Compound	Symmetry	Method	Remark	Result
ordered AsSeI0.25Br0.75	Cm, no. 8	MACE-MPA-0+D3(BJ) (machine-learned potential)	-	volume of the unit cell 673.1 Å³; number of atoms in the cell 24
NiCrO3	R3	DFT-PBE	-	volume of the unit cell (hexagonal axes) 284.6 Å³; number of atoms in the cell 30; volume per atom 9.486 Å³
Mg1 Mn1 O2	P4/mmm, no. 123	MACE-MPA-0 (machine-learned potential)	not the ground state	unit cell volume (4 atoms) 45.50 Å³; volume per atom 11.37 Å³
Ag1 Co1 Pd1 Pt1	Pmmm, no. 47	DFT-PBE	-	conventional cell volume 60.34 Å³; number of formula units Z 1
Pd1 Si1 Ta1	Pnma, no. 62	DFT-PBEsol	-	unit cell volume (12 atoms) 177.0 Å³; volume per atom 14.75 Å³
Ag1 Au1 Cs2 F6	I4/mmm, no. 139	DFT-HSE06	-	unit-cell volume (20 atoms) 409.2 Å³
Cd1 Mg2 S2 Te1	P3m1, no. 156	DFT-r2SCAN	-	conventional cell volume 127.1 Å³; number of formula units Z 1; volume per atom 21.18 Å³
Cr3 Mo3 Si2	R-3, no. 148	CHGNet 0.3.0 (machine-learned potential)	-	volume of the conventional unit cell (hexagonal axes) 643.4 Å³; number of atoms in the cell 48; volume per atom 13.41 Å³
F6 Ti1 Y1	Fm-3m, no. 225	SevenNet-0 (machine-learned potential)	-	unit cell volume 583.4 Å³; number of atoms in the cell 32
Be1 S1 Te1 Zn1	R3m, no. 160	DFT-PBEsol	-	conventional cell volume (hexagonal axes) 250.7 Å³; number of formula units Z 3; volume per atom 20.90 Å³
Ag2 Al1 Au2	I4/mmm, no. 139	MS-PBEl	-	cell volume V (10 atoms) 166.2 Å³; volume per atom 16.62 Å³
Bi1 Ti1 Zr6	P3, no. 143	DFT-PBEsol	-	unit cell volume (Z = 3) 519.6 Å³